Calculated properties

Q: What does GGA-PBE give for Al<sub>3</sub>NAs<sub>2</sub> (space group P3m1)?
A: The unit cell volume (6 atoms) is 113.3 Å³.

Task: estimate the PET-OMat-S (machine-learned potential) result for Be<sub>2</sub>Zn<sub>3</sub>S<sub>4</sub>Se (space group I-4m2).
Answer: cell volume V 368.4 Å³, number of formula units Z 2 and volume per atom 18.42 Å³

Task: estimate the r²SCAN result for orthorhombic magnesium germanium nitride (space group Pna2<sub>1</sub>).
Answer: unit cell volume 188.2 Å³ and number of atoms in the cell 16

Q: What does r²SCAN give for ZnReN<sub>2</sub> (space group P6<sub>3</sub>/mmc)?
A: The cell volume is 85.92 Å³ and the number of atoms in the cell is 8.

Q: What does HSE give for Ge4SSeTe2 (space group No. 42)?
A: The unit cell volume is 804.4 Å³ and the number of formula units Z is 4.

Task: estimate the r²SCAN result for La<sub>2</sub>UO<sub>6</sub> (space group Immm).
Answer: unit-cell volume 254.5 Å³ and number of atoms in the cell 18

Task: estimate the DFT-LDA result for ZrAu<sub>2</sub>Al (space group Fm-3m).
Answer: unit cell volume (16 atoms) 277.7 Å³ and volume per atom 17.35 Å³

Q: What does PET-MAD-S 1.6 (machine-learned potential) give for Ba<sub>4</sub>Mg<sub>2</sub>BiAsSb<sub>2</sub> (space group Pm)?
A: The unit cell volume (10 atoms) is 371.2 Å³.